Formula, Space group, Functional, Volume of the unit cell [Å³], Number of atoms in the cell, Volume per atom [Å³]
Zn2Hg2SSe3, P3m1, Stillinger-Weber (force field), 197.1, 8, 24.64